First-principles data

According to DFT (r2SCAN), α-ZrBaF6 (at T = 300 K) has a single-grain lattice thermal conductivity κl (a axis, 100 nm grain) of 1.1 W/mK, a phonon thermal conductivity in the b direction inside one 100 nm grain of 0.78 W/mK and a c-axis κph within one 100 nm crystallite of 1.1 W/mK.